Q: What does DFT-PBEsol give for cubic ordered Mg0.25Hg0.75Te (space group P-43m)?
A: The E_form is -0.30 eV per atom.